First-principles data

| compound | space group | method | result |
|---|---|---|---|
| AgAu$_6$Ge | P4/mmm, tetragonal | DFT-r2SCAN | formation energy relative to the convex hull 92 meV atom⁻¹; cohesive energy 3.35 eV per atom; total density of states (TDOS) at E$_F$ 0.31 per eV per atom; unrenormalised electronic heat capacity coefficient 5.92 mJ/(mol K²); ρ$_{calc}$ 16.05 g/cm^3; ΔE$_f$ with SOC 0.065 eV per atom |
| Au$_4$Sn$_2$Sb | P2$_1$/m, monoclinic | DFT-r2SCAN | formation energy relative to the convex hull 68 meV atom⁻¹; cohesive energy 3.27 eV per atom; total density of states (TDOS) at E$_F$ 0.42 per eV per atom; unrenormalised electronic heat capacity coefficient 7.00 mJ/(mol K²); ρ$_{calc}$ 12.42 g/cm^3; ΔE$_f$ with SOC -0.020 eV per atom |
| Nb$_5$Ga$_2$As | I4/mcm, tetragonal | DFT-r2SCAN | formation energy relative to the convex hull 0.0 meV atom⁻¹; cohesive energy 5.62 eV per atom; total density of states (TDOS) at E$_F$ 0.25 per eV per atom; unrenormalised electronic heat capacity coefficient 4.72 mJ/(mol K²); ρ$_{calc}$ 8.41 g/cm^3 |
| U$_4$PuO$_{10}$ | R$\bar{3}$m, rhombohedral | r2SCAN+U | formation energy relative to the convex hull 13 meV atom⁻¹; total density of states (TDOS) at E$_F$ 0.18 per eV per atom; unrenormalised electronic heat capacity coefficient 6.3 mJ/(mol K²); ρ$_{calc}$ 11.04 g/cm^3; Fermi-level density of states g(E$_F$) in the presence of SOC 0.21 per eV per atom |
| Cu2Ti3V(PO4)6 | P1 | r2SCAN+U | formation energy relative to the convex hull 11 meV atom⁻¹; total density of states (TDOS) at E$_F$ 0.23 per eV per atom; unrenormalised electronic heat capacity coefficient 19.4 mJ/(mol K²); ρ$_{calc}$ 3.33 g/cm^3 |
| Rh8SnSb2 | Immm | DFT-r2SCAN | formation energy relative to the convex hull 51 meV atom⁻¹; cohesive energy 4.97 eV per atom; total density of states (TDOS) at E$_F$ 0.54 per eV per atom; unrenormalised electronic heat capacity coefficient 14.1 mJ/(mol K²); ρ$_{calc}$ 11.14 g/cm^3; ΔE$_f$ with SOC -0.253 eV per atom |
| YbFeGe | C2/m, monoclinic | DFT-r2SCAN | formation energy relative to the convex hull 233 meV atom⁻¹; cohesive energy 3.84 eV per atom; total density of states (TDOS) at E$_F$ 1.09 per eV per atom; unrenormalised electronic heat capacity coefficient 7.68 mJ/(mol K²); ρ$_{calc}$ 8.57 g/cm^3; ΔE$_f$ with SOC -0.334 eV per atom |
| YVMnGe$_2$ | I$\bar{4}$m2, tetragonal | DFT-r2SCAN | formation energy relative to the convex hull 0.0 meV atom⁻¹; cohesive energy 4.57 eV per atom; total density of states (TDOS) at E$_F$ 0.69 per eV per atom; unrenormalised electronic heat capacity coefficient 8.05 mJ/(mol K²); ρ$_{calc}$ 6.28 g/cm^3 |
| FePt5 | P-62m | DFT-r2SCAN | formation energy relative to the convex hull 82 meV atom⁻¹; cohesive energy 5.65 eV per atom; total density of states (TDOS) at E$_F$ 0.68 per eV per atom; unrenormalised electronic heat capacity coefficient 9.66 mJ/(mol K²); ρ$_{calc}$ 19.06 g/cm^3; ΔE$_f$ with SOC -0.131 eV per atom |
| CaPdAuSi2 | I-4m2 | DFT-r2SCAN | formation energy relative to the convex hull 0.0 meV atom⁻¹; cohesive energy 4.45 eV per atom; total density of states (TDOS) at E$_F$ 0.39 per eV per atom; unrenormalised electronic heat capacity coefficient 4.60 mJ/(mol K²); ρ$_{calc}$ 7.35 g/cm^3; ΔE$_f$ with SOC -0.675 eV per atom |
| V$_{10}$Mo | C2/m, monoclinic | DFT-r2SCAN | formation energy relative to the convex hull 11 meV atom⁻¹; cohesive energy 4.79 eV per atom; total density of states (TDOS) at E$_F$ 1.27 per eV per atom; unrenormalised electronic heat capacity coefficient 32.9 mJ/(mol K²); ρ$_{calc}$ 6.73 g/cm^3 |
| Ti$_6$CSb | R$\bar{3}$, rhombohedral | DFT-r2SCAN | formation energy relative to the convex hull 43 meV atom⁻¹; cohesive energy 5.24 eV per atom; total density of states (TDOS) at E$_F$ 0.53 per eV per atom; unrenormalised electronic heat capacity coefficient 9.92 mJ/(mol K²); ρ$_{calc}$ 5.38 g/cm^3; ΔE$_f$ with SOC -0.460 eV per atom |